{"formula": "Ba2BiAs2", "sg": "Immm", "xc": "r2SCAN+rVV10", "product of resistivity and electron mean free path along the least favourable axis [×10⁻¹⁶ Ω m²]": 264}
{"formula": "La2Pd4CuGe3", "sg": "P-4m2", "xc": "DFT-r2SCAN", "product of resistivity and electron mean free path along the least favourable axis [×10⁻¹⁶ Ω m²]": 21.2}
{"formula": "Zr5Ti", "sg": "P-62m", "xc": "DFT-r2SCAN", "product of resistivity and electron mean free path along the least favourable axis [×10⁻¹⁶ Ω m²]": 30.6}
{"formula": "YMg7Cu5", "sg": "Imm2", "xc": "DFT-r2SCAN", "product of resistivity and electron mean free path along the least favourable axis [×10⁻¹⁶ Ω m²]": 19.4}
{"formula": "Pt4Au", "sg": "R-3m", "xc": "DFT-r2SCAN", "product of resistivity and electron mean free path along the least favourable axis [×10⁻¹⁶ Ω m²]": 9.12}
{"formula": "Pt9Zn2Sb", "sg": "P4/mmm", "xc": "DFT-r2SCAN", "product of resistivity and electron mean free path along the least favourable axis [×10⁻¹⁶ Ω m²]": 27.2}
{"formula": "CoRuP4", "sg": "P2/m", "xc": "DFT-r2SCAN", "product of resistivity and electron mean free path along the least favourable axis [×10⁻¹⁶ Ω m²]": 79.7}
{"formula": "NaCaNi", "sg": "P-3m1", "xc": "DFT-r2SCAN", "product of resistivity and electron mean free path along the least favourable axis [×10⁻¹⁶ Ω m²]": 28.5, "transport spin polarization Pt [%]": -9}
{"formula": "La5InS4", "sg": "I4/m", "xc": "r2SCAN+rVV10", "product of resistivity and electron mean free path along the least favourable axis [×10⁻¹⁶ Ω m²]": 33.8}
{"formula": "ZrTa3V8", "sg": "P3m1", "xc": "DFT-r2SCAN", "product of resistivity and electron mean free path along the least favourable axis [×10⁻¹⁶ Ω m²]": 17.9}
{"formula": "CrNiP2", "sg": "Pmc21", "xc": "DFT-r2SCAN", "product of resistivity and electron mean free path along the least favourable axis [×10⁻¹⁶ Ω m²]": 42.9}
{"formula": "Sc3Mg13", "sg": "Amm2", "xc": "DFT-r2SCAN", "product of resistivity and electron mean free path along the least favourable axis [×10⁻¹⁶ Ω m²]": 28.6}
{"formula": "Cu5Au7", "sg": "C2/m", "xc": "DFT-r2SCAN", "product of resistivity and electron mean free path along the least favourable axis [×10⁻¹⁶ Ω m²]": 11.2}
{"formula": "LaNi2In", "sg": "Pmma", "xc": "DFT-r2SCAN", "product of resistivity and electron mean free path along the least favourable axis [×10⁻¹⁶ Ω m²]": 21.1}
{"formula": "Hf3Ni2Si3", "sg": "Cmcm", "xc": "DFT-r2SCAN", "product of resistivity and electron mean free path along the least favourable axis [×10⁻¹⁶ Ω m²]": 27.1}
{"formula": "Mg3AgIn12", "sg": "P4/mmm", "xc": "DFT-r2SCAN", "product of resistivity and electron mean free path along the least favourable axis [×10⁻¹⁶ Ω m²]": 11.2}
{"formula": "Fe5Ir4", "sg": "I4/mmm", "xc": "DFT-r2SCAN", "product of resistivity and electron mean free path along the least favourable axis [×10⁻¹⁶ Ω m²]": 19.0}
{"formula": "Sr2Mg5Zn4", "sg": "C2/m", "xc": "DFT-r2SCAN", "product of resistivity and electron mean free path along the least favourable axis [×10⁻¹⁶ Ω m²]": 19.3}
{"formula": "Y5CuS4", "sg": "C2/m", "xc": "DFT-r2SCAN", "product of resistivity and electron mean free path along the least favourable axis [×10⁻¹⁶ Ω m²]": 35.5}
{"formula": "Sr3Nb5O15", "sg": "P4/mbm", "xc": "DFT-r2SCAN", "product of resistivity and electron mean free path along the least favourable axis [×10⁻¹⁶ Ω m²]": 122}
{"formula": "Ca2Ni3CuSb4", "sg": "P-4m2", "xc": "DFT-r2SCAN", "product of resistivity and electron mean free path along the least favourable axis [×10⁻¹⁶ Ω m²]": 23.9}
{"formula": "Bi3O3S", "sg": "R-3", "xc": "DFT-r2SCAN", "product of resistivity and electron mean free path along the least favourable axis [×10⁻¹⁶ Ω m²]": 69.5}
{"formula": "Na2MnTe3", "sg": "C2/m", "xc": "r2SCAN+rVV10", "product of resistivity and electron mean free path along the least favourable axis [×10⁻¹⁶ Ω m²]": 191, "transport spin polarization Pt [%]": 100}
{"formula": "Ca3MnNb3N8", "sg": "R-3m", "xc": "DFT-r2SCAN", "product of resistivity and electron mean free path along the least favourable axis [×10⁻¹⁶ Ω m²]": 59.4}